Calculated properties

r²SCAN+rVV10 run on Cs2LiScI6 (P-3m1) finished: net moment per formula unit = 0.00 μB
DFT-PBE run on Fe4PtNi3 (P4/mmm) (remark: another spin order may be lower) finished: net moment per formula unit = 12.77 μB
DFT-r2SCAN run on Mn2NiNb2O8 (C2/c) finished: net moment per formula unit = 0.00 μB
DFT-r2SCAN run on TiMnB4 (P6/mmm) finished: net moment per formula unit = 0.00 μB
WC run on Zr2TiAuN (P4/mmm) (remark: other calculations of this phase find no net moment) finished: net moment per formula unit = 0.63 μB
PBEsol+U run on VRuNb2O8 (Immm) (remark: doubtful; another spin order may be lower) finished: net moment per formula unit = 0.63 μB
DFT-r2SCAN run on UZrC2 (P4/mmm) finished: net moment per formula unit = 0.00 μB
r²SCAN+rVV10 run on Rb2Mo3As3 (P-6m2) finished: net moment per formula unit = 0.00 μB
DFT-r2SCAN run on HfTaC (P3m1) (remark: the magnetic order is undecided) finished: net moment per formula unit = 0.4 μB
r²SCAN+rVV10 run on La2TiSeS4 (Pnma) finished: net moment per formula unit = 0.00 μB
DFT-PBEsol run on RaPo (Pm-3m) finished: net moment per formula unit = 0.00 μB
DFT-PBEsol run on Ti13Pt19N6 (Pm-3m) finished: net moment per formula unit = 0.00 μB